r2SCAN gives Hf3GaC in Cmcm a N_5d(E_F) of Hf in states/(eV·Hf atom) of 0.65, a N_4s(E_F) of Ga in states/(eV·Ga atom) of 0.016, a N_4p(E_F) of Ga in states/(eV·Ga atom) of 0.19 and a N_2p(E_F) of C in states/(eV·C atom) of 0.068.